DFT (r2SCAN) gives Pb₃GeSe₄ in P4/mmm a unit-cell volume of 223.1 Å³, a number of formula units Z of 1 and a volume per atom of 27.89 Å³. r²SCAN+rVV10 predicts that Tl3SBr in C2/m has a conventional cell volume (Z = 4) of 627.2 Å³. DFT (r2SCAN) gives LaCrO3 in R-3c a cell volume V (hexagonal axes, 30 atoms) of 352.3 Å³. DFT (r2SCAN) predicts that GaTi₈N₄ in I4/m has a unit cell volume (Z = 2) of 324.7 Å³. DFT-PBE predicts that HgGeN₂ in P3m1 has a unit cell volume of 58.67 Å³ and a number of formula units Z of 1. PET-MAD-S 1.6 (machine-learned potential) predicts that pyrite-type ZnO₂ has a conventional cell volume (12 atoms) of 116.0 Å³ and a volume per atom of 9.670 Å³. DFT-PBEsol predicts that pyrochlore AgSbO₃ has a unit cell volume (80 atoms) of 1090 Å³. DFT (r2SCAN) predicts that CsPd₂Sb in Pmmn has a volume of the conventional unit cell of 237.0 Å³ and a number of atoms in the cell of 8. r²SCAN+U+rVV10 predicts that BeMnO₂ in P4̄m2 has a unit cell volume of 37.76 Å³ and a number of atoms in the cell of 4. r²SCAN+U gives Zn2Fe(PO4)2 in P-3 a volume of the unit cell (Z = 1) of 157.3 Å³ and a volume per atom of 12.10 Å³. DFT-PBEsol predicts that ZrHf₃Si₈ in Amm2 has a cell volume of 387.2 Å³ and a number of formula units Z of 2. DFT-PBE predicts that GdMgCuAu in F4̄3m has a unit-cell volume of 324.2 Å³ and a number of atoms in the cell of 16.